Li2PbGeBr6 [R3] by r²SCAN+rVV10 → electron occupation of the 4p subshell per bromine atom 5.5, occupied Br 4p band centre relative to the VBM -2.03 eV
Pb$_2$Sb$_2$Te$_4$S [P$\bar{3}$m1, no. 164] by HSE06+D3 → formation energy per atom -0.29 eV/atom
Lu$_{1.5}$Ho$_{0.5}$Ge$_2$O$_7$ [P4$_1$2$_1$2, no. 92], random solid solution by HSE06 (remark: 4f levels left out) → calculated energy gap 5.68 eV
Al$_2$ZnAs$_2$Te [Cmc2$_1$, no. 36] by r2SCAN → r2SCAN electronic dielectric constant 8.23
aluminum antimonide [F$\bar{4}$3m, no. 216], vacancy on the Al sublattice (V$_\text{Al}$) by r²SCAN+rVV10 with HSE06 band edges → E(-/2-) - E$_{VBM}$ 0.77 eV, E$_{CBM}$ - E(-/2-) 0.99 eV, E(2-/3-) - E$_{VBM}$ 0.90 eV, E$_{CBM}$ - E(2-/3-) 0.86 eV
Ga$_2$AsP(001) with a TiAl overlayer by r²SCAN with HSE06 band edges (remark: this method failed a lab check: a barrier's change between two contacts on one III–V crystal; this method failed a lab check: a barrier's change between two nitrides or other such compounds on Si or Ge) → barrier height Φ$_{Bn}$ 0.747 eV, barrier height Φ$_{Bp}$ 1.06 eV
Rb2La2PuO6 [C2/m] by r2SCAN → m*$_{DOS}$ (electrons) 3.5 m_e, effective density of states in the conduction band at room temperature 1.6e+20 cm^-3, energy distance to the next-lowest conduction band with the same spin orientation 0.08 eV, separation between E$_c$↑ and E$_c$↓ 0.93 eV, hole effective mass m$_h$* 40 m_e, m*$_{DOS}$,h 17 m_e
zirconium molybdate [P$\bar{3}$m1, no. 164] by r2SCAN → modulus of elasticity in shear 13 GPa, elastic modulus (E) 34 GPa